Ga₂Ni₄Y₃ [C2/m] was studied in r²SCAN, where its absorptive part of the interband relative permittivity at 3 eV equals 10 and its absorptive part of the interband relative permittivity at 5 eV equals 6.8. Within r²SCAN, SnFe₄Nb [F4̄3m] is found to have an absorptive part of the interband relative permittivity at 3 eV of 18 and an absorptive part of the interband relative permittivity at 5 eV of 9.3. Within r²SCAN, Sn₅La₂ [Cmmm] is found to have an absorptive part of the interband relative permittivity at 3 eV of 13 and an absorptive part of the interband relative permittivity at 5 eV of 7.1. Ru₅MgSi₄ [P4/mmm] was studied in r²SCAN, where its absorptive part of the interband relative permittivity at 0.5 eV equals 42, its absorptive part of the interband relative permittivity at 0.75 eV equals 27, its absorptive part of the interband relative permittivity at 1 eV equals 20, its absorptive part of the interband relative permittivity at 1.25 eV equals 9.3, its absorptive part of the interband relative permittivity at 1.5 eV equals 8.6 and its absorptive part of the interband relative permittivity at 2 eV equals 9.0. Within r²SCAN, SnNi₅S [P4/mmm] is found to have an absorptive part of the interband relative permittivity at 0.5 eV of 50, an absorptive part of the interband relative permittivity at 0.75 eV of 48, an absorptive part of the interband relative permittivity at 1 eV of 38, an absorptive part of the interband relative permittivity at 1.25 eV of 27, an absorptive part of the interband relative permittivity at 1.5 eV of 27 and an absorptive part of the interband relative permittivity at 2 eV of 18. Zr₈NS₂ [C2/m] was studied in r²SCAN, where its absorptive part of the interband relative permittivity at 3 eV equals 15 and its absorptive part of the interband relative permittivity at 5 eV equals 8.0. SrPtAuSn2 [P4/nmm] was studied in r²SCAN, where its absorptive part of the interband relative permittivity at 3 eV equals 5.8 and its absorptive part of the interband relative permittivity at 5 eV equals 6.9. Within r²SCAN, NbRhPd2 [P4/mmm] is found to have an absorptive part of the interband relative permittivity at 0.5 eV of 15, an absorptive part of the interband relative permittivity at 0.75 eV of 23, an absorptive part of the interband relative permittivity at 1 eV of 29, an absorptive part of the interband relative permittivity at 1.25 eV of 45, an absorptive part of the interband relative permittivity at 1.5 eV of 53 and an absorptive part of the interband relative permittivity at 2 eV of 49. TiRhZnAl [F-43m] was studied in r²SCAN, where its absorptive part of the interband relative permittivity at 3 eV equals 12 and its absorptive part of the interband relative permittivity at 5 eV equals 11. Within r²SCAN, Au₂Ag₃Zr₂ [Cmmm] is found to have an absorptive part of the interband relative permittivity at 0.5 eV of 86, an absorptive part of the interband relative permittivity at 0.75 eV of 59, an absorptive part of the interband relative permittivity at 1 eV of 39, an absorptive part of the interband relative permittivity at 1.25 eV of 30, an absorptive part of the interband relative permittivity at 1.5 eV of 30 and an absorptive part of the interband relative permittivity at 2 eV of 16. Sc4Pt2CuAu [R-3m] was studied in r²SCAN, where its absorptive part of the interband relative permittivity at 0.5 eV equals 104, its absorptive part of the interband relative permittivity at 0.75 eV equals 35, its absorptive part of the interband relative permittivity at 1 eV equals 16, its absorptive part of the interband relative permittivity at 1.25 eV equals 9.1, its absorptive part of the interband relative permittivity at 1.5 eV equals 6.4 and its absorptive part of the interband relative permittivity at 2 eV equals 5.2. Within r²SCAN, CaSc5Zn6 [Immm] is found to have an absorptive part of the interband relative permittivity at 0.5 eV of 40, an absorptive part of the interband relative permittivity at 0.75 eV of 18, an absorptive part of the interband relative permittivity at 1 eV of 12, an absorptive part of the interband relative permittivity at 1.25 eV of 14, an absorptive part of the interband relative permittivity at 1.5 eV of 15 and an absorptive part of the interband relative permittivity at 2 eV of 16. Within r²SCAN, double perovskite OsCaBa₂O₆ is found to have an absorptive part of the interband relative permittivity at 3 eV of 3.5 and an absorptive part of the interband relative permittivity at 5 eV of 0.72. Within r²SCAN, Ga₄CaBa [Imm2] is found to have an absorptive part of the interband relative permittivity at 3 eV of 21 and an absorptive part of the interband relative permittivity at 5 eV of 4.7. Within r²SCAN, In₄NiBa [Pmma] is found to have an absorptive part of the interband relative permittivity at 0.5 eV of 38, an absorptive part of the interband relative permittivity at 0.75 eV of 37, an absorptive part of the interband relative permittivity at 1 eV of 45, an absorptive part of the interband relative permittivity at 1.25 eV of 38, an absorptive part of the interband relative permittivity at 1.5 eV of 32 and an absorptive part of the interband relative permittivity at 2 eV of 24. Fe2WSi [P4/mmm] was studied in r²SCAN, where its absorptive part of the interband relative permittivity at 0.5 eV equals 32, its absorptive part of the interband relative permittivity at 0.75 eV equals 36, its absorptive part of the interband relative permittivity at 1 eV equals 45, its absorptive part of the interband relative permittivity at 1.25 eV equals 43, its absorptive part of the interband relative permittivity at 1.5 eV equals 33 and its absorptive part of the interband relative permittivity at 2 eV equals 25. Within r²SCAN+rVV10, SnY₄Te₃ [I4/mmm] is found to have an absorptive part of the interband relative permittivity at 0.5 eV of 11, an absorptive part of the interband relative permittivity at 0.75 eV of 5.5, an absorptive part of the interband relative permittivity at 1 eV of 3.3, an absorptive part of the interband relative permittivity at 1.25 eV of 4.3, an absorptive part of the interband relative permittivity at 1.5 eV of 5.1 and an absorptive part of the interband relative permittivity at 2 eV of 8.4. Within r²SCAN, Ga₇Ir₃ [Im3̄m] is found to have an absorptive part of the interband relative permittivity at 0.5 eV of 111, an absorptive part of the interband relative permittivity at 0.75 eV of 50, an absorptive part of the interband relative permittivity at 1 eV of 34, an absorptive part of the interband relative permittivity at 1.25 eV of 19, an absorptive part of the interband relative permittivity at 1.5 eV of 14 and an absorptive part of the interband relative permittivity at 2 eV of 7.1. Ga₃ZnCu₄Sr₂ [P4̄m2] was studied in r²SCAN, where its absorptive part of the interband relative permittivity at 0.5 eV equals 59, its absorptive part of the interband relative permittivity at 0.75 eV equals 40, its absorptive part of the interband relative permittivity at 1 eV equals 38, its absorptive part of the interband relative permittivity at 1.25 eV equals 31, its absorptive part of the interband relative permittivity at 1.5 eV equals 22 and its absorptive part of the interband relative permittivity at 2 eV equals 16. Rh4ZnAl3 [Pmmm] was studied in r²SCAN, where its absorptive part of the interband relative permittivity at 0.5 eV equals 29, its absorptive part of the interband relative permittivity at 0.75 eV equals 19, its absorptive part of the interband relative permittivity at 1 eV equals 20, its absorptive part of the interband relative permittivity at 1.25 eV equals 22, its absorptive part of the interband relative permittivity at 1.5 eV equals 22 and its absorptive part of the interband relative permittivity at 2 eV equals 18. Within r²SCAN, Y3Ag5Zn6 [Immm] is found to have an absorptive part of the interband relative permittivity at 0.5 eV of 109, an absorptive part of the interband relative permittivity at 0.75 eV of 59, an absorptive part of the interband relative permittivity at 1 eV of 47, an absorptive part of the interband relative permittivity at 1.25 eV of 35, an absorptive part of the interband relative permittivity at 1.5 eV of 23 and an absorptive part of the interband relative permittivity at 2 eV of 13. Ru₂NiSc₃ [Cmmm] was studied in r²SCAN, where its absorptive part of the interband relative permittivity at 0.5 eV equals 57, its absorptive part of the interband relative permittivity at 0.75 eV equals 40, its absorptive part of the interband relative permittivity at 1 eV equals 35, its absorptive part of the interband relative permittivity at 1.25 eV equals 17, its absorptive part of the interband relative permittivity at 1.5 eV equals 13 and its absorptive part of the interband relative permittivity at 2 eV equals 12. Within r²SCAN, Zr₄O [R3̄] is found to have an absorptive part of the interband relative permittivity at 3 eV of 16 and an absorptive part of the interband relative permittivity at 5 eV of 7.8.